Compound & Space group & Case & Theory & Relative DMFT spectral weight of the magnetic ions at the poorer gap edge (taken as 0 for no gap or a gap set by a wide band) [%] & Electronic heat capacity coefficient by DMFT [mJ/(mol K²)] \\
\hline
RbNi2Se2 & I4/mmm & double counting: fixed, kelvin: 600 & PBEsol+DMFT at 600 K with a fixed double counting & 0.0 & 29.0 \\